Experimentally, Er (P63/mmc) has a C33 of 84.45 GPa (hcp, 300 K) and a C44 of 28.1 GPa (hcp, single crystal, 298 K, adiabatic). Within B3LYP, Er (P63/mmc, No. 194) (remark: perhaps far from converged in the k-mesh) is found to have a c33 of 72.2 GPa, a c44 of 26.1 GPa and a c66 of 29.0 GPa. Within r2SCAN, YNi4Si (010) (Cmmm, No. 65) (YSi termination above Ni) is found to have a work function Φ of 3.36 eV. Within r²SCAN+rVV10, amorphous B0.51Al0.29Si0.2Ox (remark: a learned potential made the glass) is found to have a density of 2.24 g cm⁻³. Within r2SCAN, Hf2PSe (11-20) (R3m, No. 160) (d_slab = 7.2 Å) is found to have a work function Φ of 3.87 eV. The Sn_Bi defect in Bi3ScO6 (R-3, No. 148) was studied in DD-RSH-CAM, where its transition level ε(+/-) measured from the VBM equals 2.64 eV and its transition level ε(+/-) measured down from the CBM equals 1.42 eV. Rb2Gd4Cu4S9 (C2/m) was studied in r2SCAN, where its bulk modulus equals 58 GPa. As measured, WO3 (P21/c) has a smallest direct gap of 3.5 eV (direct optical gap, photoelectrochemical) and a band gap of 2.7 eV (n-type). Within HSE06, WO3 (Pbcm, No. 57) is found to have a calculated direct band gap of 2.58 eV, a bandgap calculated with spin–orbit coupling (SOC) of 2.48 eV and a calculated direct band gap with SOC of 2.48 eV. Within r2SCAN, In4SiO8 (C2/m) (at 8 GPa) is found to have a volume per atom of 12.0 Å³/atom. The Cr_i^0 defect in CrAlSe3 (Cmc21, No. 36) (30 atoms/cell) was studied in r²SCAN+rVV10, where its maximum host-atom displacement equals 0.313 Å. Measurements on MnCo2Sn (Fm-3m) find an ordered moment of 3.6 μB (L2_1, for Mn). Within PBEsol, Heusler MnCo2Sn is found to have a N(E) within ~0.4 eV of EF of 0.441 states/eV per atom, a spin polarization near the Fermi level of 48.82 % and a highest spin moment of any atom of 3.146 Bohr magnetons. Within r²SCAN+rVV10, ordered BaTe0.25Se0.75 (Pmmm, No. 47) is found to have a maximum phonon wavenumber of 169 cm^-1, a highest LO phonon frequency at Γ of 169 cm^-1, an average phonon frequency of 93 cm^-1, a Debye temperature from the mean lattice vibrational frequency of 178 K, a max. phononic bandgap width of 0 cm^-1 and an energy of zero-point lattice vibrations of 17.3 meV/atom. Ta4Ir5Al (Pmmm, No. 47) was studied in r2SCAN, where its Re(ε) at 633 nm equals 11 and its Im(ε) at 633 nm equals 19. Within r2SCAN, Mg3In13 (Amm2, No. 38) is found to have a N(EF) of 0.39 per eV per atom. Within r²SCAN with HSE06 band edges, the O_N defect in Sr2NF (Fd-3m, No. 227) (in the growth regime where the defect forms most readily) is found to have a formation energy in the +1 charge state with the Fermi level at the valence band maximum of -1.49 eV, a formation energy in the 0 charge state with the Fermi level at the valence band maximum of 0.72 eV and a formation energy in the -1 charge state with the Fermi level at the valence band maximum of 2.63 eV. Within HSE06 with spin–orbit coupling, Sr3SnTe4 (P4/mmm) is found to have an intrinsic a-axis conductivity normalised by the relaxation time τ at 600 K of 0.00052 ×10¹⁸ per Ω m s and an intrinsic a-axis conductivity normalised by the relaxation time τ at 900 K of 0.026 ×10¹⁸ per Ω m s. Within r2SCAN, Tl2BaZnF6 (R-3) is found to have an electron band mass of 0.52 m0. Within r2SCAN, LaAgMo2O8 (I-4, No. 82) (for T = 300 K) is found to have a 50% quantile of the κL-weighted phonon frequency distribution for a 100 nm grain size of 54 cm^-1 and a 90% quantile of the κL-weighted phonon frequency distribution for a 100 nm grain size of 328 cm^-1. C6H20N3O8P (P21, No. 4) was studied in r²SCAN+rVV10, where its electron band mass equals 27.00 m0. Within r2SCAN, Y4RhSe2S (P2/m, No. 10) is found to have an average Bader volume per Y atom of 15.8 Å³, an average Bader volume per Rh atom of 32.6 Å³, an average Bader volume per Se atom of 32.3 Å³ and an average Bader volume per S atom of 28.0 Å³. Within r2SCAN, BaLa2FeS5 (I4/mcm, No. 140) is found to have a bulk modulus of 62 GPa. tetradymite-type Sb2Te2Se was studied in r²SCAN+rVV10, where its longitudinal sound velocity equals 3.05 km s⁻¹, its shear-wave speed equals 1.80 km s⁻¹ and its characteristic Debye temperature Θ equals 181 K. Within r2SCAN, Ta2IrAl3 (P63/mmc, No. 194) is found to have a formation energy of -0.65 eV per atom. Rb2Hg3Se4 (Ibam) was studied in r²SCAN and r²SCAN+rVV10, where its highest polar LO phonon frequency equals 246 cm^-1. Within HSE06, AgSc15O16(SeO3)8 (P1, No. 1) is found to have a bandgap calculated with spin–orbit coupling (SOC) of 2.11 eV. Within r2SCAN, TaNi5Te2 (I4/mmm, No. 139) is found to have a density of 8.96 g cm⁻³, an atomization energy per atom of 4.74 eV per atom and a DOS at EF of 0.558 per eV per atom. ZrSeBr (Pmmn, No. 59) was studied in r²SCAN, from the optical spectrum, where its free-carrier plasma energy equals 3.81 eV. Within r2SCAN, MnPtSi (Pnma, No. 62) is found to have an electric field gradient Vzz at Mn of -1.32 ×10²¹ V/m², a magnitude of the Mn quadrupole coupling constant of 10.6 MHz, a Mn NQR frequency ν_NQR (highest line) of 3.15 MHz, an electric field gradient Vzz at Si of 1.39 ×10²¹ V/m² and an asymmetry parameter η of the Si EFG tensor of 0.69. Within r²SCAN+rVV10, PF3 (112) (Pnma, No. 62) is found to have an E_surf of 0.08 J/m2. Within HSE06 with spin–orbit coupling, valence-band holes in LiSr2NH2 (Pnma, No. 62) (remark: The holes are so heavy that they may hop rather than move in bands, which the calculation assumes) is found to have a (PF/τ)_max (300 K) of 21 ×10¹⁰ W/(m K² s), a (PF/τ)_max (600 K) of 21 ×10¹⁰ W/(m K² s) and a (PF/τ)_max (900 K) of 18 ×10¹⁰ W/(m K² s). Within a learned potential, on a structure that the potential relaxed and DFT didn't, B5CN4 (Pmma, No. 51) is found to have a mean atomic volume of the structure optimised with a machine-learned potential and not with DFT of 6.00 Å³/atom, a formation energy from a machine-learning potential on its own relaxed structure without DFT relaxation of -1.000 eV per atom and a MLIP energy above competing phases (MLIP-relaxed structure, no DFT relaxation) of 82 meV/atom. Ca2InF7 (P21/c, No. 14) was studied in r2SCAN, where its effective electron mass at 6° to the a direction equals 0.60 m0, its electron mass parallel to the b-axis equals 0.61 m0 and its electron effective mass at 6° from the normal to the ab plane equals 0.69 m0. Within r2SCAN, Ni2FeSe4 (C2/m, No. 12) is found to have a N(EF) of 0.44 per eV per atom.